DFT results

formula & space group & theory & result \\
\hline
Ni2Cu2Zn & C2/m & DFT-r2SCAN & volume of the conventional unit cell 112.6 Å³; number of formula units Z 2 \\
rhombohedral Nb$_{3}$Bi$_{2}$Rb$_{2}$CsO$_{12}$ & R$\bar{3}$m & DFT-r2SCAN & cell volume (hexagonal axes, Z = 3) 1184 Å³; volume per atom 19.74 Å³ \\
rhombohedral GaAlInScO$_{6}$ & R3 & DFT-PBEsol & unit cell volume (hexagonal axes, 30 atoms) 316.7 Å³; volume per atom 10.56 Å³ \\
SrRuO4Cl & P-1 & DFT-r2SCAN & volume of the unit cell 265.9 Å³; number of formula units Z 2 \\
tetragonal Ti$_{3}$Mg$_{2}$N$_{5}$ & I4$_{1}$/a & DFT-r2SCAN & unit cell volume (Z = 8) 768.0 Å³ \\
rhombohedral Nb$_{2}$B & R$\bar{3}$m & PET-OMAD-S (machine-learned potential) & cell volume (hexagonal axes, 18 atoms) 250.7 Å³ \\
monoclinic Bi$_{4}$As$_{3}$S & Pm & DFT-PBEsol & unit cell volume (Z = 1) 209.5 Å³; volume per atom 26.19 Å³ \\
orthorhombic Al$_{2}$In$_{2}$AsSb$_{3}$ & Pmm2 & r²SCAN+D3(BJ)-ATM & volume of the conventional unit cell 240.3 Å³; number of formula units Z 1 \\
In2GaAsSe3 & P3m1 & HSE06+D3 & unit cell volume (7 atoms) 175.4 Å³ \\
rutile-type CoF$_{2}$ & - & BEEF-vdW & volume of the unit cell 74.58 Å³; number of formula units Z 2; volume per atom 12.43 Å³ \\
trigonal TaHf$_{2}$Si$_{9}$C$_{12}$ & P31m & PET-OMat-S (machine-learned potential) & unit cell volume 281.7 Å³; number of atoms in the cell 24 \\
orthorhombic Y$_{4}$Se$_{3}$O$_{4}$ & Amm2 & DFT-PBEsol & unit-cell volume 385.7 Å³; number of atoms in the cell 22 \\